Calculated properties

NiSnF4 (nickel tin fluoride) (space group P-1, triclinic), temperature: 60 | Boltzmann equation in r2SCAN+U (remark: without scattering by spins) | orientation-averaged phonon thermal conductivity at T = 60 K from r²SCAN+U Boltzmann transport calculations 6.45 W/(m·K) | r2SCAN+U BTE phonon thermal conductivity κph in the direction of poorest heat conduction at 60 K 4.63 W/(m·K) | lattice thermal conductivity anisotropy κ_max/κ_min at 60 K (r2SCAN+U, BTE) 1.76